At the r2SCAN level, Al₅As₄Sb (space group I-4, No. 82) shows a unit-cell volume of 481.5 Å³, a number of formula units Z of 2 and a volume per atom of 24.08 Å³. At the BEEF-vdW level, Mg₂CdSnTe₄ (space group P2/m, No. 10) shows a unit cell volume (Z = 1) of 236.4 Å³ and a volume per atom of 29.55 Å³. At the r²SCAN+rVV10 level, FeC4O4 (space group Ibam) shows a unit cell volume of 494.8 Å³ and a number of formula units Z of 4. At the EAM (force field) level, L11 NiCu (space group R-3m) shows a volume of the unit cell (hexagonal axes) of 68.44 Å³, a number of formula units Z of 3 and a volume per atom of 11.41 Å³. At the optB88-vdW level, MnP-type NiSi (space group Pnma, No. 62) shows a unit cell volume of 99.04 Å³ and a number of formula units Z of 4. According to LDA, CaGe₂Zn₂ (space group I4/mmm, No. 139) has a conventional cell volume of 180.2 Å³ and a number of formula units Z of 2. According to r2SCAN, Ba₃Cd₄Zn₆Al₂ (space group I4/mmm, No. 139) has a volume of the conventional unit cell of 718.5 Å³, a number of atoms in the cell of 30 and a volume per atom of 23.95 Å³. According to r2SCAN, ScAg₂Zn (space group Cmcm, No. 63) has a conventional cell volume (16 atoms) of 284.0 Å³ and a volume per atom of 17.75 Å³. According to MACE-MPA-0 (machine-learned potential), Li₇Mn₅O₁₂ (space group P2/m, No. 10) has a volume of the unit cell (24 atoms) of 221.5 Å³. At the LDA level, zinc-blende NbN (space group F-43m, No. 216) shows a unit cell volume of 103.6 Å³ and a number of formula units Z of 4. At the PBEsol level, Pt₃Sn₂Sb₄ (space group Pm, No. 6) shows a unit cell volume (18 atoms) of 418.9 Å³. According to rMS-RPBEl, LaYP2 (space group R-3m) has a unit-cell volume (hexagonal axes) of 305.7 Å³ and a number of atoms in the cell of 12.